Calculated properties

RaMg(CO₃)₂ in R3̄m, #166 was studied in r2SCAN shifted to the HSE06 gap, where its absorption threshold for vertical transitions at α = 1 μm⁻¹ equals 7.50 eV, its computed E_onset − E_g equals 1.36 eV, its absorption threshold for vertical transitions at α = 10 μm⁻¹ equals 8.06 eV, its absorption coefficient at 589 nm from direct transitions equals 0.00 per μm and its theoretical maximum power conversion efficiency of a 0.5 μm thick solar cell from direct absorption equals 0.0 %. Ba₃Ca₂Si₂N₆ in C2/c, #15 was studied in r2SCAN shifted to the HSE06 gap, where its absorption threshold for vertical transitions at α = 1 μm⁻¹ equals 3.10 eV, its computed E_onset − E_g equals 0.47 eV, its absorption threshold for vertical transitions at α = 10 μm⁻¹ equals 3.59 eV, its absorption coefficient at 589 nm from direct transitions equals 0.00 per μm and its theoretical maximum power conversion efficiency of a 0.5 μm thick solar cell from direct absorption equals 3.2 %.